Calculated properties

r2SCAN+rVV10 run on Ba5Sr5Bi6 (Amm2) finished: mean atomic volume = 40.8 Å³ per atom
r²SCAN run on Y2ZnIn (Fm-3m) finished: mean atomic volume = 24.7 Å³ per atom
r²SCAN run on ZnSc5Se4 (I4/m) finished: mean atomic volume = 20.4 Å³ per atom
rVV10 run on GaB2N2P (P3m1) finished: mean atomic volume = 11.1 Å³ per atom